Computed values

| Crystal | Space group | Case | Theory | Remark | Result | observed |
|---|---|---|---|---|---|---|
| AuAl (0001) | P6<sub>3</sub>/mcm | 9.5 Å film | HSE06 | - | calculated bandgap energy 0.0 eV | bulk AuAl (phase not stated): band gap 0 eV (metallic, no gap) |
| LaSbO4 | C2/c | - | PBEsol | - | Debye temperature from elastic wave velocities 430.5 K | - |
| A-type Y<sub>2</sub>O<sub>3</sub> | - | La<sub>Y</sub> | r²SCAN with HSE06 band edges | - | number of unpaired spins in charge state +1 1; number of unpaired spins in charge state 0 0.00; number of unpaired spins in charge state -1 1; number of unpaired spins in charge state -2 0.00 | - |
| chalcopyrite MgSnSb<sub>2</sub> | - | - | r2SCAN | - | a 6.565 Å; cell parameter along the c axis 12.92 Å; volumetric mass density 4.613 g/cm3; mean nearest-neighbour distance 2.825 Å | - |
| HfNiRuGa | F-43m | - | r2SCAN | - | Hf-5d N(E<sub>F</sub>) per eV per Hf atom 0.44; Ni-3d N(E<sub>F</sub>) per eV per Ni atom 0.81; Ru-4d N(E<sub>F</sub>) per eV per Ru atom 0.61; Ga-4s N(E<sub>F</sub>) per eV per Ga atom 0.020; Ga-4p N(E<sub>F</sub>) per eV per Ga atom 0.30 | - |
| VAlO<sub>3</sub> (001) | P2<sub>1</sub>/m | 14.0 Å film | PBEsol+DMFT | not the ground state | largest paramagnetic-state d-shell local moment at long times 1.951 μB; largest equal-time local magnetic moment of any d shell 2.137 μB | - |
| La3SiSb | Cmmm | - | r²SCAN+rVV10 | - | reflectance at 450 nm 46 %; reflectance at 550 nm 49 %; reflectance at 633 nm 48 %; reflectance at 650 nm 48 % | - |
| Ta<sub>2</sub>CoAl<sub>3</sub> | R-3m | +1% uniaxial strain along [11-20] | r2SCAN | - | DOS within ~0.2 eV of E<sub>F</sub> 0.751 states/eV per atom; strain energy E<sub>s</sub> 1.294 meV atom⁻¹; longitudinal stress in uniaxial tension (+) or compression (−) 2.825 GPa | - |
| MnY₂C₄ | P1̄ | - | r2SCAN | - | enthalpy of formation -0.4 eV/atom | - |
| PtInGe | P4/nmm | - | r2SCAN | - | reflectance at 450 nm 52 %; reflectance at 550 nm 60 %; reflectance at 633 nm 69 %; reflectance at 650 nm 70 % | - |
| AgCuGa<sub>2</sub>Te<sub>2</sub>Se<sub>2</sub> | C2 | - | r²SCAN+rVV10 | - | energy above the hull (EAH) 34 meV atom⁻¹; atomization energy per atom 3.37 eV/atom; volumetric mass density 5.86 g/cm3; ΔE<sub>f</sub> with SOC -0.392 eV/atom | - |
| PtAu<sub>8</sub>Zn<sub>2</sub> | C2/m | - | r2SCAN | - | enthalpy of formation -0.1 eV/atom | - |
| LaNb2Os2 | I4/mmm | - | PBEsol | - | volumetric mass density 11.37 g/cm3; E<sub>compound</sub> − E<sub>competing</sub> phases 48 meV atom⁻¹; electronic density of states at the Fermi level N(E<sub>F</sub>) 0.66 per eV per atom | - |
| YAcFe<sub>2</sub>O<sub>6</sub> | Cm | - | r²SCAN+U | - | electron effective mass m* parallel to the reciprocal axis a* 4.5 m_0; m<sub>e</sub>*[001] 22 m_0 | - |
| Sc2MgPt4Al | P4/mmm | - | r2SCAN | - | Sc-3d N(E<sub>F</sub>) per eV per Sc atom 0.47; Pt-5d N(E<sub>F</sub>) per eV per Pt atom 0.19; Al-3p N(E<sub>F</sub>) per eV per Al atom 0.34 | - |
| Zr<sub>2</sub>Al<sub>3</sub> | P4/m | - | r2SCAN | - | ρλ along the worst axis 19.1 ×10⁻¹⁶ Ω m² | - |